Simulation summary

1. CrWN₂ [No. 38]: DFT-r2SCAN elastic constant C11 620 GPa, elastic constant C12 188 GPa, elastic constant C13 80.5 GPa, elastic constant C22 657 GPa, elastic constant C23 142 GPa, elastic constant C33 449 GPa